First-principles data

GGA-PBEsol gives Al1 As1 Ga1 N1 (space group P3m1) a unit-cell volume of 64.12 Å³, a number of formula units Z of 1 and a volume per atom of 16.03 Å³.